{"formula": "Ag1 Au2 Cu2 Pd3", "sg": "#160", "xc": "EAM (force field)", "unit cell volume (hexagonal axes) [Å³]": 361.5, "number of atoms in the cell": 24}
{"formula": "Ca5 Li1", "sg": "#2", "xc": "HSE06 hybrid DFT", "conventional cell volume [Å³]": 242.7, "number of formula units Z": 1}
{"formula": "L12 PdCu3", "sg": "Pm-3m", "xc": "HSEsol", "volume of the unit cell (Z = 1) [Å³]": 49.21}
{"formula": "Al1 Ga1 Se2", "sg": "#187", "xc": "rev-vdW-DF2", "volume of the unit cell [Å³]": 200.1, "number of formula units Z": 2}
{"formula": "Ge1 Si4 Sn1", "sg": "#156", "xc": "r2SCAN+rVV10", "unit cell volume [Å³]": 135.6, "number of atoms in the cell": 6}
{"formula": "tetragonal CsO2", "sg": "#139", "xc": "DFT (PBE)", "volume of the unit cell (6 atoms) [Å³]": 144.0}
{"formula": "Co1 Pd1 Ti4", "sg": "#65", "xc": "OFR2", "unit-cell volume (12 atoms) [Å³]": 177.8}
{"formula": "CsPbI2Br perovskite", "sg": "#123", "xc": "r2SCAN+D3(BJ)", "cell volume V [Å³]": 235.3, "number of atoms in the cell": 5}
{"formula": "Pd5Pt", "sg": "P-62m", "xc": "HSEsol", "conventional cell volume (Z = 1) [Å³]": 87.12}
{"formula": "HfSSe", "sg": "P63mc", "xc": "MACE-MPA-0+D3(BJ) (machine-learned potential)", "unit cell volume (Z = 2) [Å³]": 135.9}
{"formula": "LiAlSe2", "sg": "Pmm2", "xc": "DFT (PBEsol)", "conventional cell volume (Z = 1) [Å³]": 90.57, "volume per atom [Å³]": 22.64}
{"formula": "Li2SrNb2O7", "sg": "I4/mmm", "xc": "DFT-LDA", "cell volume [Å³]": 272.4, "number of atoms in the cell": 24, "volume per atom [Å³]": 11.35}